orthorhombic Cs2Hg3S4 (#72) was studied in LDA, where its cell volume V equals 980.6 Å³ and its number of formula units Z equals 4.
Within r2SCAN, tetragonal Hf4Ni15Ga (#123) is found to have a volume of the unit cell (Z = 1) of 245.4 Å³ and a volume per atom of 12.27 Å³.
Within r2SCAN+rVV10, orthorhombic Ho2YbSe4 (#62) is found to have a unit-cell volume of 717.6 Å³ and a number of atoms in the cell of 28.
Within r2SCAN, orthorhombic silver(I) chromate (#63) is found to have a cell volume (28 atoms) of 385.9 Å³.
triclinic Ag32O16N15S8Cl (#1) was studied in r2SCANh, where its unit cell volume (72 atoms) equals 1107 Å³.
Within r2SCAN, monoclinic NiPt (#8) is found to have a cell volume V of 159.0 Å³, a number of atoms in the cell of 12 and a volume per atom of 13.25 Å³.
Within HSE06, monoclinic Li4Sr3Ge2N6 (#12) is found to have a cell volume V of 385.1 Å³, a number of atoms in the cell of 30 and a volume per atom of 12.84 Å³.
Within OFR2, tetragonal CuInSb (#129) is found to have a volume of the conventional unit cell of 130.1 Å³ and a number of formula units Z of 2.
Within rVV10, Bi3SbSeTe5 (Cm) is found to have a unit cell volume of 694.1 Å³ and a number of atoms in the cell of 20.
orthorhombic CaCu2O3 (#65) was studied in PBEsol, where its volume of the conventional unit cell equals 140.5 Å³ and its number of atoms in the cell equals 12.
Within PBEsol, rhombohedral PbSnSe2 (#160) is found to have a unit cell volume (hexagonal axes, Z = 3) of 334.4 Å³ and a volume per atom of 27.87 Å³.
triclinic PdAg3Au8 (#2) was studied in r2SCAN, where its volume of the unit cell (Z = 1) equals 206.5 Å³.
monoclinic AlInGa2SbAs3 (#6) was studied in r2SCAN, where its volume of the conventional unit cell equals 205.0 Å³ and its number of formula units Z equals 1.
Within r2SCAN+rVV10, Ba3Zr2O7 (I4/mmm) is found to have a volume of the conventional unit cell of 382.8 Å³, a number of atoms in the cell of 24 and a volume per atom of 15.95 Å³.
Within r2SCAN, Zn2SnS4 (I-42m) is found to have a unit cell volume of 315.6 Å³ and a number of atoms in the cell of 14.
Within r2SCAN, Mg3NSb (Pm-3m) is found to have a conventional cell volume (5 atoms) of 81.73 Å³ and a volume per atom of 16.35 Å³.